SrMgAg2 intermetallic (space group P63/mmc, no. 194); r²SCAN+rVV10; calculated density: 5.34 g/cm³; energy relative to competing phases: 24 meV/atom; atomization energy per atom: 2.73 eV/atom; N(EF): 0.46 per eV per atom
CaB2O4 (space group P63, no. 173); r2SCAN meta-GGA; calculated density: 3.34 g/cm³; atomization energy per atom: 6.60 eV/atom; vs experimental value: CaB2O4 (calciborite, Pccn): density 2.885 g/cm³ (X-ray density)
I-WCu2Se4; r²SCAN+rVV10; calculated density: 6.33 g/cm³; energy relative to competing phases: 6 meV/atom; atomization energy per atom: 4.29 eV/atom
SrVSb2 (space group R-3m); r2SCAN meta-GGA; calculated density: 5.668 g/cm³; mean nearest-neighbour distance: 2.931 Å; a-axis lattice constant: 4.190 Å; lattice parameter c: 22.09 Å; mean distance between the vanadium site and the 6 closest atoms: 2.804 Å